AuNaCl6 (C2/m) / r2SCAN+rVV10 / formation energy: -0.78 eV/atom
Cs2PbF2Br4 (I4/mmm) / DFT (PBEsol) / formation energy: -1.64 eV/atom
Ta6NbW2 (C2/m) / r2SCAN meta-GGA / formation energy: -0.04 eV/atom
Ag8SbP2 (C2/m) / DFT-LDA (remark: doubtful: it includes the strain energy of another functional's geometry) / formation energy: 0.16 eV/atom